DFT results

Compound, Space group, Theory, Intraband plasma frequency [eV], rms Fermi velocity ⟨v_F²⟩^(1/2) [×10⁵ m/s], ρλ [×10⁻¹⁶ Ω m²], "ω_p,min [eV]", Highest plasma frequency ω_p in any direction [eV], Resistivity–mean free path product along the best axis [×10⁻¹⁶ Ω m²]
ScTaGa, P4/nmm, DFT-r2SCAN, 3.69, 5.60, 21.6, 0.98, 4.47, 15.0